compound; space group; theory; result
BaMgTaN3; Cmcm, No. 63; r2SCAN; "highest phonon frequency 860 cm-1; highest longitudinal phonon frequency at gamma 858 cm-1"
Cs2CuF4; Cmce, No. 64; r2SCAN; "highest phonon frequency 481 cm-1; highest longitudinal phonon frequency at gamma 481 cm-1; mean phonon frequency 187 cm-1; Debye temperature of the mean phonon frequency 358 K; widest phonon gap 92 cm-1; zero point energy 34.7 meV/atom"
Ba2MnCrO6; C2/m, No. 12; r2SCAN+U; "highest phonon frequency 692 cm-1; highest longitudinal phonon frequency at gamma 684 cm-1"
PrZn2Al2; I4/mmm; r2SCAN; "highest phonon frequency 291 cm-1; mean phonon frequency 178 cm-1; Debye temperature of the mean phonon frequency 342 K; widest phonon gap 6 cm-1; zero point energy 33.2 meV/atom; isochoric specific heat at 298 K 0.357 J/(g K)"
SrBiO2Cl; Cmcm, No. 63; r2SCAN; "highest phonon frequency 597 cm-1; highest longitudinal phonon frequency at gamma 597 cm-1; mean phonon frequency 232 cm-1; Debye temperature of the mean phonon frequency 445 K; widest phonon gap 25 cm-1; zero point energy 43.1 meV/atom"
MgTaNbO6; P21212, No. 18; r2SCAN; "highest phonon frequency 912 cm-1; highest longitudinal phonon frequency at gamma 911 cm-1; mean phonon frequency 392 cm-1; Debye temperature of the mean phonon frequency 753 K; widest phonon gap 0 cm-1; zero point energy 73.0 meV/atom"
La2WO6; P212121; r2SCAN; "highest phonon frequency 819 cm-1; highest longitudinal phonon frequency at gamma 819 cm-1; mean phonon frequency 326 cm-1; Debye temperature of the mean phonon frequency 626 K; widest phonon gap 69 cm-1; zero point energy 60.6 meV/atom"
Na2Zn2O3; P43212, No. 96; r2SCAN; "highest phonon frequency 663 cm-1; highest longitudinal phonon frequency at gamma 663 cm-1; mean phonon frequency 275 cm-1; Debye temperature of the mean phonon frequency 527 K; widest phonon gap 0 cm-1; zero point energy 51.1 meV/atom"